α-P3N5 [C2/c] by r²SCAN → B/G ratio 1.65, longitudinal sound velocity 10.0 km/s, transverse sound velocity 5.81 km/s, average speed of sound 6.45 km/s, θ_Debye 831 K, glass limit of κ_lat 2.3 W/m·K
RuV2Ta [F-43m, cubic] by GGA-PBEsol → lowest Γ-point phonon frequency excluding acoustic modes (imaginary reported as negative) 204.7 cm⁻¹, electron-phonon coupling constant λ 0.235, average distance an electron travels between collisions at room temperature 11.54 nm